DFT results

- Cs$_2$WSe$_4$ [Pnma]: r2SCAN+rVV10 energy of formation -1.04 eV/atom
- BaF [Fddd]: r2SCAN rms displacement at 298 K (Ba, a) 0.139 Å, rms displacement at 298 K (Ba, b) 0.133 Å, rms displacement at 298 K (Ba, c) 0.130 Å, rms displacement at 298 K (F, a) 0.143 Å, rms displacement at 298 K (F, b) 0.151 Å, rms displacement at 298 K (F, c) 0.141 Å
- alpha-Mg$_2$V$_2$O$_7$, vacancy on the vanadium sublattice (v$_{\mathrm{V}}$), 4e site at (0.36, 0.74, 0.03), most favorable growth conditions for the defect: r2SCAN with HSE06 band edges (remark: further charges may be stable) formation energy with Fermi level at valence band top (charge +2) 2.96 eV, formation energy with Fermi level at valence band top (charge +1) 3.96 eV, formation energy with Fermi level at valence band top (charge 0) 4.98 eV, formation energy with Fermi level at valence band top (charge -1) 8.12 eV, formation energy with Fermi level at valence band top (charge -2) 12.31 eV
- Ag$_2$Cu [P6$_3$/mmc]: r2SCAN volume 15.5 Å³/atom